Computed values

DFT-r2SCAN run on ZrIn5 [Cm] finished: E above hull = 119 meV per atom, atomisation energy per atom = 3.07 eV/atom, total density of states (TDOS) at EF = 0.48 per eV per atom, bare Sommerfeld coefficient = 6.84 mJ/(mol K²), theoretical density = 7.62 g/cm³
PBEsol+DMFT run on Sc₄CoCu₂Ga [R3̄m], -2.4% biaxial strain in the (10-10) plane finished: coefficient of the T-linear term in the electronic heat capacity = 11.008 mJ/(mol K²)
DFT-r2SCAN run on LaPd₅Ag₂ [I4/mmm] finished: E above hull = 19 meV per atom, atomisation energy per atom = 4.21 eV/atom, total density of states (TDOS) at EF = 0.23 per eV per atom, bare Sommerfeld coefficient = 4.40 mJ/(mol K²), theoretical density = 10.63 g/cm³
DFT-PBEsol run on Mg₄CdS₅ [I4̄m2] finished: lowest zone-center optical phonon frequency (negative if imaginary) = 52.51 1/cm, mean clamped-ion dielectric constant = 4.468, linear CTE α_avg (300 K) = 3.627 ppm/K, Grüneisen parameter at 300 K = 0.400, Cp at 300 K = 222.0 J/(mol K), third-law entropy at 298.15 K = 286.6 J/(mol K)
DFT-r2SCAN run on Sm₃GaC [Pm3̄m] finished: total density of states (TDOS) at EF = 0.25 per eV per atom, bare Sommerfeld coefficient = 3.00 mJ/(mol K²), theoretical density = 7.15 g/cm³
DFT-r2SCAN run on La2Ni2Cu3 [C2/m] finished: E above hull = 28 meV per atom, atomisation energy per atom = 4.32 eV/atom, total density of states (TDOS) at EF = 0.56 per eV per atom, bare Sommerfeld coefficient = 9.31 mJ/(mol K²), theoretical density = 7.30 g/cm³
DFT-r2SCAN run on HfRh₄Zn₂Sn [P4/mmm] finished: E above hull = 0.0 meV per atom, atomisation energy per atom = 5.03 eV/atom, total density of states (TDOS) at EF = 0.19 per eV per atom, bare Sommerfeld coefficient = 3.68 mJ/(mol K²), theoretical density = 11.62 g/cm³, energy of formation including the spin-orbit interaction = -0.734 eV/atom
PBEsol+DMFT run on Fe₃S [I4̄] finished: coefficient of the T-linear term in the electronic heat capacity = 52.28 mJ/(mol K²)